Calculated properties

Er<sub>6</sub>Mg<sub>23</sub> (Fm-3m) by DFT-r2SCAN -> unit-cell volume 2814 Å³, number of atoms in the cell 116
Ti2NbMoN4 (P3m1) by DFT-PBE -> unit cell volume 81.34 Å³, number of formula units Z 1, volume per atom 10.17 Å³
DyYO<sub>3</sub> (C2) by DFT-r2SCAN -> unit cell volume (Z = 16) 1192 Å³
K<sub>3</sub>BAs<sub>2</sub> (C2/c) by DFT-HSE06 -> unit cell volume 757.6 Å³, number of formula units Z 4
Mg<sub>4</sub>LaGa<sub>3</sub> (P4/mmm) by DFT (LDA) -> volume of the unit cell (Z = 1) 170.8 Å³
TaI<sub>3</sub>Br (C2/m) by HSE06+D3(BJ) -> volume of the conventional unit cell 643.0 Å³, number of formula units Z 4
BaSrTi<sub>2</sub>O<sub>6</sub> (Fm-3m) by SevenNet-l3i5 (machine-learned potential) -> conventional cell volume (40 atoms) 508.6 Å³, volume per atom 12.71 Å³
BeSiN<sub>2</sub> (I-42d) by PET-MAD-S 1.6 (machine-learned potential) -> cell volume V 275.4 Å³, number of formula units Z 8
SrGeSe<sub>2</sub> (Pnma) by r²SCAN+rVV10 -> cell volume (16 atoms) 450.1 Å³, volume per atom 28.13 Å³
ScSnN (P-6m2) by DFT (LDA) -> unit-cell volume (Z = 2) 98.72 Å³
CuSe (P4/nmm) by r²SCAN+rVV10 -> cell volume V (Z = 2) 75.38 Å³
VCu<sub>3</sub> (Fm-3m) by DFT-r2SCAN -> volume of the conventional unit cell (16 atoms) 190.4 Å³
Ag2GeS3 (Cc) by DFT-r2SCAN -> unit cell volume 533.5 Å³, number of atoms in the cell 24
Al<sub>3</sub>P<sub>2</sub>As (P3m1) by optB88-vdW -> cell volume 129.5 Å³, number of atoms in the cell 6
FeGe<sub>2</sub> (C2/m) by DFT-PBEsol -> cell volume (12 atoms) 166.3 Å³
C<sub>19</sub>H<sub>15</sub>FeNO<sub>3</sub> (P-1) by r²SCAN+rVV10 -> unit cell volume (Z = 2) 727.7 Å³
Sc<sub>2</sub>PC<sub>2</sub> (I4/mmm) by r²SCAN+rVV10 -> volume of the unit cell (10 atoms) 126.4 Å³, volume per atom 12.64 Å³
SrZnCr(PO<sub>4</sub>)<sub>2</sub> (P-1) by r²SCAN+U -> unit-cell volume 310.7 Å³, number of formula units Z 2, volume per atom 11.95 Å³
PbLuCuSe<sub>2</sub>S (Pnma) by DFT-r2SCAN -> conventional cell volume 569.8 Å³, number of formula units Z 4
zeta-Fe2N-type W<sub>2</sub>C by DFT-PBEsol -> conventional cell volume 147.6 Å³, number of formula units Z 4, volume per atom 12.30 Å³
NaMnF<sub>4</sub> (P2<sub>1</sub>/c) by MACE-MPA-0 (machine-learned potential) -> volume of the unit cell (12 atoms) 165.5 Å³, volume per atom 13.79 Å³
ordered Sn<sub>0.5</sub>Ge<sub>0.5</sub>O<sub>2</sub> (Pmn2<sub>1</sub>) by DFT-PBE -> cell volume V 133.9 Å³, number of atoms in the cell 12
SrCaScTaO<sub>6</sub> (Pc) by DFT-r2SCAN -> cell volume (Z = 2) 253.2 Å³, volume per atom 12.66 Å³
C<sub>10</sub>H<sub>10</sub>N<sub>4</sub>OS (P-1) by r²SCAN+rVV10 -> cell volume V (52 atoms) 505.4 Å³
InAl<sub>4</sub>P<sub>2</sub>Sb<sub>3</sub> (R3m) by r²SCAN+D3(BJ)-ATM -> cell volume V (hexagonal axes, 30 atoms) 791.9 Å³
NpAsTe (P4/nmm) by DFT-r2SCAN -> volume of the unit cell (Z = 2) 154.1 Å³, volume per atom 25.69 Å³
TiTaO<sub>4</sub> (I-4m2) by SevenNet-0 (machine-learned potential) -> cell volume 151.4 Å³, number of atoms in the cell 12, volume per atom 12.62 Å³
cubic perovskite CsHgF<sub>3</sub> by DFT-PBEsol -> cell volume V (5 atoms) 95.84 Å³
YInSe<sub>3</sub> (P2<sub>1</sub>/m) by r²SCAN+rVV10 -> unit cell volume (Z = 2) 298.2 Å³
ZrMn<sub>6</sub>GaSn<sub>5</sub> (P-6m2) by DFT-PBEsol -> unit-cell volume (13 atoms) 210.9 Å³, volume per atom 16.23 Å³
RbMn<sub>2</sub>AsSe (I-4m2) by DFT (LDA) (remark: not the ground state) -> unit-cell volume (Z = 2) 251.8 Å³, volume per atom 25.18 Å³
NiFe (C2) by DFT-PBEsol -> cell volume (Z = 6) 129.9 Å³, volume per atom 10.82 Å³